Simulation summary

DFT-r2SCAN run on rhombohedral Pt4 Sb1 Sr1 Zn1 [R-3] finished: average Bader volume of Sr = 16.4 Å³, average Bader volume of Pt = 20.6 Å³, average Bader volume of Zn = 12.4 Å³, average Bader volume of Sb = 19.0 Å³
DFT-r2SCAN run on tetragonal Ca2 Pd3 Pt1 Si4 [P-4m2] finished: average Bader volume of Ca = 13.1 Å³, average Bader volume of Pd = 21.3 Å³, average Bader volume of Pt = 23.8 Å³, average Bader volume of Si = 15.1 Å³
DFT-r2SCAN run on monoclinic Ac2 Li1 Nb1 O6 [P21/c] finished: average Bader volume of Li = 3.1 Å³, average Bader volume of Ac = 20.6 Å³, average Bader volume of Nb = 8.6 Å³, average Bader volume of O = 13.6 Å³
DFT-r2SCAN run on trigonal As2 Ba1 Cu2 Sr1 [P-3m1] finished: average Bader volume of Ba = 26.6 Å³, average Bader volume of Sr = 18.8 Å³, average Bader volume of Cu = 18.3 Å³, average Bader volume of As = 30.0 Å³
r2SCAN+U run on monoclinic Mn2 O6 Sb1 V1 [P21/c] finished: average Bader volume of Mn = 10.0 Å³, average Bader volume of V = 8.0 Å³, average Bader volume of Sb = 8.7 Å³, average Bader volume of O = 11.9 Å³
DFT-r2SCAN run on Ti5Co6Ni [Immm] finished: average Bader volume of Ti = 9.6 Å³, average Bader volume of Co = 15.4 Å³, average Bader volume of Ni = 13.3 Å³
DFT-r2SCAN run on beta-NbPd3 [Pmmn] finished: average Bader volume of Nb = 12.9 Å³, average Bader volume of Pd = 16.1 Å³
DFT-r2SCAN run on Y2SiO4(CO3) [P-1] finished: average Bader volume of Y = 12.2 Å³, average Bader volume of Si = 2.8 Å³, average Bader volume of C = 2.7 Å³, average Bader volume of O = 13.7 Å³
DFT-r2SCAN run on LaCuO3 [R-3c] finished: average Bader volume of La = 17.1 Å³, average Bader volume of Cu = 7.1 Å³, average Bader volume of O = 11.1 Å³
DFT-r2SCAN run on tetragonal Ba1 Ge3 Zn4 [P4/mmm] finished: average Bader volume of Ba = 25.0 Å³, average Bader volume of Zn = 16.4 Å³, average Bader volume of Ge = 23.2 Å³
DFT-r2SCAN run on tetragonal Co2 Mn1 Ti1 [P4/mmm] finished: average Bader volume of Ti = 9.4 Å³, average Bader volume of Mn = 11.6 Å³, average Bader volume of Co = 14.4 Å³
DFT-r2SCAN run on rhombohedral Ca3 Mg1 Pt8 [R3m] finished: average Bader volume of Ca = 12.6 Å³, average Bader volume of Mg = 6.9 Å³, average Bader volume of Pt = 21.8 Å³